Formula, Space group, System, Theory, Remark, Result
ThLi2GeSe2S2, P2/m, -, revTPSS, -, directional harmonic mean hole mass ⟨1/mh*⟩⁻¹ 0.342 m0
Y2RuIr3Ge4, P-4m2, -, r2SCAN meta-GGA, -, free-carrier plasma frequency 4.04 eV; Fermi velocity vF (rms) 4.98 ×10⁵ m/s; bulk resistivity × electron mean free path 16.2 ×10⁻¹⁶ Ω m²; minimum plasma frequency 2.18 eV; max. plasma freq. 4.70 eV; ρ0λ along the best axis 12.2 ×10⁻¹⁶ Ω m²
AgTiO5P, C2/c, -, r2SCAN meta-GGA, -, O 2p orbital occupancy per atom 5.0; mean energy of the filled oxygen 2p states measured from the valence band edge -4.03 eV
ZnCrPuO6, P-31c, -, r2SCAN meta-GGA, -, "unsigned on-site spin magnetic moment (Cr, w/ SOC) 2.11 μB; unsigned on-site spin magnetic moment (Pu, w/ SOC) 1.51 μB; net spin moment with SOC 3.91 μB per formula unit"
EuAuTeF, P4/nmm, -, r2SCAN meta-GGA, -, bulk modulus B 59 GPa
Sc2Ni9In, R-3m, -, r2SCAN meta-GGA, -, electric field gradient Vzz at Sc 1.22 ×10²¹ V/m²; ηQ(Sc) 0.00; Sc quadrupolar coupling constant CQ (absolute value) 6.47 MHz; highest pure quadrupole resonance frequency of scandium 1.39 MHz; electric field gradient Vzz at In 10.7 ×10²¹ V/m²; ηQ(In) 0.00
AlIn3PN3, P3m1, -, DFT (PBEsol), -, formation energy per atom -0.17 eV atom⁻¹
NiBiLiF6, P4_2nm, -, r2SCAN+U, -, electric field gradient Vzz at Li -0.03 ×10²¹ V/m²; ηQ(Li) 0.10; Li quadrupolar coupling constant CQ (absolute value) 0.029 MHz; highest pure quadrupole resonance frequency of lithium 0.015 MHz; electric field gradient Vzz at Bi 9.35 ×10²¹ V/m²; ηQ(Bi) 0.94
AmCe5N6, C2/m, -, r2SCAN meta-GGA, -, magnetization M 0.00 μB/atom
Sn6Ir4Mg, I-42m, -, r2SCAN meta-GGA, -, bulk modulus B 134 GPa
ordered In2.5Ga0.5S4, I-4, at 300 K, r2SCAN meta-GGA, -, force from third-order IFCs as % of that from second-order IFCs at classical thermal displacements 22; % of heat-carrying phonon scattering from 4ph processes 17; 100 × κC/(κP + κC) 47
Ba3BO3As(10-12), P6_3/mmc, -, r2SCAN meta-GGA, may be polar, surface formation energy 1.10 J/m²